tetragonal BIn₂P₃ (No. 119)
functional: SCAN
harmonic mean of the directional hole effective masses: 0.198 m_e

trigonal Cd₂HgS₃ (No. 156), +2% biaxial strain in the (0001) plane
functional: GGA-PBEsol
harmonic mean of the directional hole effective masses: 0.160 m_e
E_strained − E_unstrained: 5.879 meV atom⁻¹
mean in-plane stress (negative in compression): 1.970 GPa

zinc-blende AlAs, -3% uniaxial strain along [111], other dimensions held
functional: DFT-LDA
harmonic mean of the directional hole effective masses: 0.253 m_e
E_strained − E_unstrained: 9.570 meV atom⁻¹
uniaxial stress σ (positive in tension): -4.641 GPa

cubic NiSiTi (No. 216), -1.2% uniaxial strain along [001]
functional: TASK
harmonic mean of the directional hole effective masses: 0.893 m_e